[r2SCAN+rVV10] RbLiTcCl6 [P-31c, No. 163]: mean atoms-in-molecules (AIM) basin volume for Rb = 28.3 Å^3, mean atoms-in-molecules (AIM) basin volume for Li = 3.5 Å^3, mean atoms-in-molecules (AIM) basin volume for Tc = 12.4 Å^3, mean atoms-in-molecules (AIM) basin volume for Cl = 31.1 Å^3
[r2SCAN] Ru3TiAl2 [P-3m1, No. 164]: polycrystalline longitudinal sound velocity = 6.822 km s⁻¹, polycrystalline shear wave velocity = 3.765 km s⁻¹, θD from the mean sound velocity = 522.5 K
[r2SCAN] VFe2B4 [Immm, No. 71]: largest atomic magnetic moment = 2.16 Bohr magnetons, μ0M = 0.00 T, magnitude of the spin polarization at the Fermi level = 0.00 %, energetic preference for ferromagnetism over the lowest-lying alternative ordering = -21.7 meV per magnetic atom
[r2SCAN with spin–orbit coupling] BaGa4O7 [C2/c], electrons: maximum power factor divided by relaxation time at room temperature = 2.5 ×10¹⁰ W/(m K² s), maximum power factor divided by relaxation time at 600 K = 7.0 ×10¹⁰ W/(m K² s), maximum power factor divided by relaxation time at 900 K = 13 ×10¹⁰ W/(m K² s)
[mBEEF] La2CuZn [Pmm2]: heat of formation = -0.26 eV/atom
[r2SCAN+rVV10] PbS(100) on Sb2Se3(100): work of separation (WoS) = 0.292 J m-2, shortest nearest-neighbour distance across the interface = 3.23 Å, interface dipole barrier = -0.00633 eV
[r2SCAN with HSE06 band edges] RbTmO2 [R-3m, No. 166], point defect Tm_{i} (remark: further charges may be stable): ZPL energy for hole capture by the +1 charge state = 3.17 eV, E_rel (h⁺ capture at q = +1) = 0.53 eV, avg. phonon energy (h⁺ capture at q = +1) = 60 meV, luminescence band maximum for radiative capture of a hole by the defect with charge +1 = 2.64 eV
[r2SCAN] Y2IrSe [R-3m, No. 166]: electronic density of states at the Fermi level N(EF) = 0.58 per eV per atom
[r2SCAN] Ta2Ni3Rh3 [Pmmm, No. 47]: Ta-5d N(EF) per eV per Ta atom = 0.11, Ni-3d N(EF) per eV per Ni atom = 0.69, Rh-4d N(EF) per eV per Rh atom = 0.52
[r2SCAN] Ni7InAs2 [I4/mmm, No. 139]: ρλ product along the least favorable axis = 17.1 ×10⁻¹⁶ Ω m²
[r2SCAN] Sc3Cu4Si4 [Immm, No. 71]: Sc-3d N(EF) per eV per Sc atom = 0.76, Cu-3d N(EF) per eV per Cu atom = 0.10, Si-3p N(EF) per eV per Si atom = 0.26
[r2SCAN shifted to the HSE06 gap] HfSnMoO6 [P4_2nm, No. 102]: computed absorption onset energy minus bandgap = 0.04 eV, threshold energy for direct absorption of 10 per micrometer = 1.94 eV, coefficient of direct absorption for 589 nm light = 19 per μm, ideal solar cell efficiency for a 0.5 μm thick absorber with direct absorption only = 16.1 %
[r2SCAN+rVV10] C12H21NO4 [P1]: B/G = 1.97, longitudinal speed of sound = 3.66 km s⁻¹, transverse speed of sound = 2.01 km s⁻¹, Debye-averaged speed of sound = 2.24 km s⁻¹, T_Debye = 330 K, glass limit of κ_lat = 1.0 W/mK
[HSE06] ZnTe (zinc telluride) [F-43m, No. 216], nearest-neighbor V_{Te}–V_{Te} pair (remark: v_Te–v_Te can rearrange into a lower defect): charge-state transition level (4+/2+) referenced to the VBM = 0.16 eV, charge-state transition level (4+/2+) under the CBM = 2.08 eV, charge-state transition level (2+/0) referenced to the VBM = 1.06 eV, charge-state transition level (2+/0) under the CBM = 1.18 eV
[r2SCAN] Ag3Au3Sn2 [C2/m, No. 12]: total DOS at the Fermi energy calculated with SOC = 0.30 per eV per atom
[r2SCAN+rVV10 and r2SCAN] MgHgSn2P4 [I-4, No. 82]: largest squared electromechanical coupling factor for thickness-shear vibration = 0.4 %, maximum effective transverse piezoelectric coefficient e31,f = 0.15 C m⁻², maximum harvesting FOM (e31,f)²/(ε_0ε_r) = 0.2 GPa
[r2SCAN] Y2ZrS5 [Pnma, No. 62]: root-mean-square displacement of sulfur atoms along a at 298 K = 0.084 Å, square root of the b-axis mean-square displacement of S at 298 K = 0.082 Å, u_rms of S along c at 298 K = 0.079 Å
[r2SCAN] Ca5Te3SSe [Cm, No. 8]: average volume per atom = 29.2 A^3/atom
[HSE06] C3H9Br2ISe [C2/c, No. 15] (remark: doubtful): electron effective mass m* = 4.04 mₑ
[HSE06] Li4P2O8·4H2O [P21/c], (100) surface, ending in H over LiO, from the bulk band edges: surface electron affinity χ = 0.70 eV
[r2SCAN] Hg7O3Cl2 [Pbcm]: energy above the convex hull = 0.0 meV atom⁻¹, cohesive energy of the solid = 1.65 eV/atom, theoretical density = 9.27 g/cm³, spin-orbit-corrected formation energy per atom = -0.456 eV/atom
[r2SCAN] MoPdPt [Pmmn]: electronic density of states at the Fermi level N(EF) = 0.66 per eV per atom
[r2SCAN] LuTc2 [P6_3/mmc, No. 194]: electric field gradient (EFG) Vzz at lutetium nuclei = 0.81 ×10²¹ V/m², asymmetry parameter of the electric field gradient at Lu = 0.00, absolute value of the nuclear quadrupole coupling constant of lutetium = 68.0 MHz, highest ν_NQR(Lu) = 14.6 MHz
[r2SCAN+rVV10 shifted to the HSE06 gap] C9H19BN4O5 [Cc, No. 9]: threshold energy for direct absorption of 1 per micrometer = 6.22 eV, computed absorption onset energy minus bandgap = 0.42 eV, threshold energy for direct absorption of 10 per micrometer = 8.68 eV, coefficient of direct absorption for 589 nm light = 0.00 per μm, ideal solar cell efficiency for a 0.5 μm thick absorber with direct absorption only = 0.0 %
[r2SCAN+rVV10] Sr4P2Te [Fd-3m]: energy above the convex hull = 77 meV atom⁻¹, cohesive energy of the solid = 3.90 eV/atom, theoretical density = 3.26 g/cm³, spin-orbit-corrected formation energy per atom = -1.411 eV/atom
[r2SCAN+rVV10] Sc5SbTe5 [C2/m], (20-1) surface, ending in Sc3SbTe2 over Sc2Te3: vacuum work function = 3.64 eV
[r2SCAN] FeIr3 [Pm-3m, No. 221]: heat of formation = -0.08 eV/atom
[r2SCAN+rVV10] F-43m ZnSe(110) on Pnma CuSbS2(001): work of separation (WoS) = 0.264 J m-2, shortest nearest-neighbour distance across the interface = 2.54 Å, interface dipole barrier = -0.365 eV
[HSE06] CaZnSn [P6_3/mmc, No. 194]: computed electronic band gap = 0.00 eV
[PBEsol] Mn2NbTe4 [C2/m, No. 12]: D(E) averaged from about 0.2 eV below to about 0.2 eV above EF = 0.804 states/eV per atom, near-EF spin polarization = -13.02 %, maximum local spin moment = 3.187 Bohr magnetons
[r2SCAN+rVV10] Sr2InTeSe5 [Cmc2_1, No. 36]: 5s orbital population per In atom (occupied states) = 1.0, centre of gravity of the occupied In 5s states with respect to the Fermi energy = -6.91 eV, 5p orbital population per In atom (occupied states) = 1.7, 5s orbital population per Te atom (occupied states) = 1.9, centre of gravity of the occupied Te 5s states with respect to the Fermi energy = -12.04 eV, 5p orbital population per Te atom (occupied states) = 3.4
[r2SCAN+rVV10] Fr4PtO4 [I4/m, No. 87]: heat of formation = -1.20 eV/atom